DFT results

C2GeZr4 (space group Cmcm, orthorhombic)
functional: r²SCAN, with faces that a learned potential relaxed and DFT didn't
formation energy of a 5 nm nanoparticle from MLIP-relaxed slabs (no DFT relaxation): -0.614 eV/atom

rock-salt tin antimonide (space group Fm-3m, cubic)
functional: r²SCAN+rVV10, with faces that a learned potential relaxed and DFT didn't
formation energy of a 5 nm nanoparticle from MLIP-relaxed slabs (no DFT relaxation): 0.122 eV/atom